## ThPaSbN2 (I4mm)
DFT-HSE06 results
calculated band-gap energy: 0.63 eV

## Ti3TcZn2 (P-3m1)
DFT-r2SCAN results
calculated band-gap energy: 0.00 eV

## SnGeTe3 (P-31m), -1% biaxial strain in the (0001) plane
DFT-HSE06 results
calculated band-gap energy: 0.00 eV

## In4SbP3 (P-4m2)
DFT-HSE06 results
calculated band-gap energy: 0.71 eV